Formula & Symmetry & System & Functional & Remark & Calculated band gap [eV] & expt. \\
\hline
Ti2Nb2MoNi & P4mm & - & HISS & - & 0.00 & - \\
AgPdTe$_2$ & Pmma, #51 & - & HSE06 & - & 0.00 & - \\
LiAl(CN$_2$)$_2$ & Pbcn, #60 & - & HSE06 & - & 4.83 & - \\
Ca$_4$Mg$_4$SnGe$_3$ & I4mm, #107 & - & PBEsol & - & 0.00 & - \\
HoCuW$_2$O$_8$ & P2/c, #13 & - & HSE06 & 4f levels left out & 2.07 & - \\
Cd2MnSe3 & Cc & - & HSE06 & - & 2.04 & - \\
Tl$_3$AsSe$_3$ & R3m, #160 & - & r2SCAN0 & - & 2.14 & band gap = 1.3 eV \\
Ni$_5$IrTe$_{12}$ & C2/m, #12 & - & r2SCAN+rVV10 & - & 0.00 & - \\
TaCoIrAl & F$\bar{4}$3m, #216 & - & r²SCAN & - & 0.06 & - \\
Li(XeF$_2$)$_3$(AsF$_6$) & P2$_1$, #4 & - & HSE06 & - & 4.96 & - \\
ordered CaI$_{0.5}$Cl$_{1.5}$ & C2/m, #12 & - & HSE06 & - & 5.30 & - \\
Ag$_2$AlBSe$_4$ & I$\bar{4}$, #82 & - & DD-RSH-CAM with spin-orbit coupling & - & 2.78 & - \\
EuSe & Pm-3m & - & HSE06 & - & 0.58 & EuSe (NaCl structure, Fm-3m): band gap = 1.8 eV (4f7 to 4f6(5d6s)1 gap) \\
La5Sn & C2/m & - & r²SCAN & - & 0.00 & - \\
Cr$_{0.125}$Pb$_{0.875}$S & Fm$\bar{3}$m, #225 & disordered solid solution & HSE06 & - & 0.70 & - \\
YMnAu$_4$ & - & thin film exposing the (110) face, ~8 Å thick & PBEsol & - & 0.00 & - \\